Computed values

- SrAu4Bi4 [I4/m, #87]: PET-OMat-S (machine-learned potential) stiffness matrix element C44 2.97 GPa, Voigt-Reuss-Hill Poisson ratio ν_VRH 0.421, isotropic aggregate V_P 1.990 km/s, transverse sound velocity v_t of the polycrystalline aggregate 0.737 km/s, Debye temperature from elastic wave velocities 81.66 K
- LaGa2Ge2 [P-3m1]: MACE-MPA-0 (machine-learned potential) stiffness matrix element C44 23.14 GPa, Voigt-Reuss-Hill Poisson ratio ν_VRH 0.324, isotropic aggregate V_P 3.780 km/s, transverse sound velocity v_t of the polycrystalline aggregate 1.928 km/s, Debye temperature from elastic wave velocities 226.2 K
- Ga2Al4P3Sb3 [P-4m2, #115], P-4m2 configuration, 22% heteroatomic pairs: PET-MAD-S 1.6 (machine-learned potential) stiffness matrix element C44 46.22 GPa, Voigt-Reuss-Hill Poisson ratio ν_VRH 0.259, empirical Vickers hardness estimate 5.418 GPa, isotropic aggregate V_P 5.269 km/s, transverse sound velocity v_t of the polycrystalline aggregate 3.005 km/s, Debye temperature from elastic wave velocities 342.0 K
- LaZnIn2 [P4/mmm, #123]: PET-OMat-S (machine-learned potential) stiffness matrix element C44 30.57 GPa, Voigt-Reuss-Hill Poisson ratio ν_VRH 0.278, isotropic aggregate V_P 3.435 km/s, transverse sound velocity v_t of the polycrystalline aggregate 1.905 km/s, Debye temperature from elastic wave velocities 213.6 K
- Zn5S4Se [R3m]: MACE-MPA-0 (machine-learned potential) stiffness matrix element C44 26.00 GPa, Voigt-Reuss-Hill Poisson ratio ν_VRH 0.305, isotropic aggregate V_P 5.028 km/s, transverse sound velocity v_t of the polycrystalline aggregate 2.662 km/s, Debye temperature from elastic wave velocities 321.7 K
- Ti2NbAu [P4/mmm, #123]: PET-MAD-S 1.6 (machine-learned potential) stiffness matrix element C44 67.91 GPa, Voigt-Reuss-Hill Poisson ratio ν_VRH 0.342, isotropic aggregate V_P 4.622 km/s, transverse sound velocity v_t of the polycrystalline aggregate 2.267 km/s, Debye temperature from elastic wave velocities 295.2 K
- Z-phase TaCrN [P4/nmm]: PET-OMat-S (machine-learned potential) stiffness matrix element C44 119.2 GPa, Voigt-Reuss-Hill Poisson ratio ν_VRH 0.274, isotropic aggregate V_P 6.531 km/s, transverse sound velocity v_t of the polycrystalline aggregate 3.644 km/s, Debye temperature from elastic wave velocities 539.3 K
- Ag3In [P-6m2, #187]: PET-OMAD-S (machine-learned potential) stiffness matrix element C44 33.82 GPa, Voigt-Reuss-Hill Poisson ratio ν_VRH 0.358, isotropic aggregate V_P 3.557 km/s, transverse sound velocity v_t of the polycrystalline aggregate 1.674 km/s, Debye temperature from elastic wave velocities 213.4 K
- U2SbN2 [P-3m1]: SevenNet-0 (machine-learned potential) stiffness matrix element C44 44.62 GPa, Voigt-Reuss-Hill Poisson ratio ν_VRH 0.318, isotropic aggregate V_P 3.765 km/s, transverse sound velocity v_t of the polycrystalline aggregate 1.944 km/s, Debye temperature from elastic wave velocities 242.7 K
- MgPtSi [F-43m, #216]: DFT-PBEsol stiffness matrix element C44 30.26 GPa, Voigt-Reuss-Hill Poisson ratio ν_VRH 0.382, isotropic aggregate V_P 4.538 km/s, transverse sound velocity v_t of the polycrystalline aggregate 1.980 km/s, Debye temperature from elastic wave velocities 257.6 K
- RbKNaAs [P63mc, #186]: SOGGA stiffness matrix element C44 9.20 GPa, Voigt-Reuss-Hill Poisson ratio ν_VRH 0.244, isotropic aggregate V_P 3.235 km/s, transverse sound velocity v_t of the polycrystalline aggregate 1.882 km/s, Debye temperature from elastic wave velocities 193.2 K
- SrTl2Sb2 [R-3m]: PET-OMat-S (machine-learned potential) stiffness matrix element C44 13.85 GPa, Voigt-Reuss-Hill Poisson ratio ν_VRH 0.278, isotropic aggregate V_P 2.656 km/s, transverse sound velocity v_t of the polycrystalline aggregate 1.473 km/s, Debye temperature from elastic wave velocities 146.6 K
- V8Ta [I4/mmm, #139]: MACE-MPA-0 (machine-learned potential) stiffness matrix element C44 14.19 GPa, Voigt-Reuss-Hill Poisson ratio ν_VRH 0.421, isotropic aggregate V_P 5.149 km/s, transverse sound velocity v_t of the polycrystalline aggregate 1.900 km/s, Debye temperature from elastic wave velocities 266.9 K
- LiFeHf2O6 [R3, #146]: DFT-PBEsol stiffness matrix element C44 48.07 GPa, maximum atom-resolved spin moment 3.893 μ_B, Voigt-Reuss-Hill Poisson ratio ν_VRH 0.311, isotropic aggregate V_P 5.362 km/s, transverse sound velocity v_t of the polycrystalline aggregate 2.807 km/s, Debye temperature from elastic wave velocities 417.0 K
- SrNbNiAs2 [I-4m2]: PET-OMat-S (machine-learned potential) stiffness matrix element C44 23.27 GPa, Voigt-Reuss-Hill Poisson ratio ν_VRH 0.344, isotropic aggregate V_P 4.002 km/s, transverse sound velocity v_t of the polycrystalline aggregate 1.950 km/s, Debye temperature from elastic wave velocities 236.2 K
- LaPtGa [P63/mmc, #194]: SevenNet-l3i5 (machine-learned potential) stiffness matrix element C44 16.46 GPa, Voigt-Reuss-Hill Poisson ratio ν_VRH 0.413, isotropic aggregate V_P 3.194 km/s, transverse sound velocity v_t of the polycrystalline aggregate 1.228 km/s, Debye temperature from elastic wave velocities 146.0 K
- Ti4CrFe3 [P4/mmm, #123]: PET-OMat-S (machine-learned potential) stiffness matrix element C44 69.35 GPa, Voigt-Reuss-Hill Poisson ratio ν_VRH 0.283, isotropic aggregate V_P 6.470 km/s, transverse sound velocity v_t of the polycrystalline aggregate 3.559 km/s, Debye temperature from elastic wave velocities 499.4 K
- TiMoGeC3 [P3m1, #156]: PET-OMat-S (machine-learned potential) stiffness matrix element C44 50.40 GPa, Voigt-Reuss-Hill Poisson ratio ν_VRH 0.347, isotropic aggregate V_P 6.565 km/s, transverse sound velocity v_t of the polycrystalline aggregate 3.178 km/s, Debye temperature from elastic wave velocities 454.4 K